First-principles data

Crystal  Space group  Method  ΔE_f [eV/atom]
Li2CdSiTe2Se2  C2, no. 5  PET-OMAD-S (machine-learned potential)  -0.6
CaZr4Pd5  P4/mmm, no. 123  r2SCAN  -0.6